First-principles data

[Stillinger-Weber (force field)] Cd₂SSe (No. 156): conventional cell volume = 104.9 Å³, number of formula units Z = 1
[PBE+D3(BJ)] Hf2ZrTiS8 (P2/m): unit cell volume (12 atoms) = 250.5 Å³
[HSE06] GeO₄₈Pb₁₅Zr₁₆ (No. 44): volume of the conventional unit cell = 2326 Å³, number of formula units Z = 2
[PBEsol] Zn5SSe2Te2 (R3m): unit-cell volume (hexagonal axes, 30 atoms) = 584.0 Å³, volume per atom = 19.47 Å³
[PBEsol] TiNi2Si6 (P-3m1): unit cell volume (9 atoms) = 125.8 Å³
[r2SCAN+D3(BJ)] GeTe₄Zr (No. 36): unit-cell volume = 715.7 Å³, number of atoms in the cell = 24
[r2SCAN] Cu₂Ru₃Si₅ (No. 166): cell volume V (hexagonal axes, 30 atoms) = 373.6 Å³
[r2SCAN+D3(BJ)] BiS₃Sb (No. 8): volume of the conventional unit cell = 512.6 Å³, number of atoms in the cell = 20
[GFN1-xTB (tight binding)] Bi₂Se (No. 164) (remark: doubtful: it relaxed to a cell whose proportions differ from the given one's by over 8%): unit cell volume = 341.4 Å³, number of formula units Z = 4, volume per atom = 28.45 Å³
[PBEsol] D022 Al₃Ta: volume of the conventional unit cell = 124.6 Å³, number of atoms in the cell = 8, volume per atom = 15.58 Å³
[r2SCAN] Br₆HfHg₃Se₂ (No. 14): unit cell volume (Z = 2) = 742.6 Å³, volume per atom = 30.94 Å³
[SOGGA] HgN2 (C2/m) (remark: doubtful): conventional cell volume (6 atoms) = 139.6 Å³, volume per atom = 23.27 Å³